According to r²SCAN+rVV10, BaScSb [P4/nmm] has a plasma frequency ωp along a of 1.82 eV, a plasma frequency ωp along b of 1.82 eV, a plasma energy along the c direction of 1.62 eV and an intraband plasma frequency maximised over crystal directions of 1.82 eV.